Calculated properties

MgFeO₂ (P4/mmm, No. 123) by TM (remark: another spin order may be lower) => magnetic moment 4.0 μB per formula unit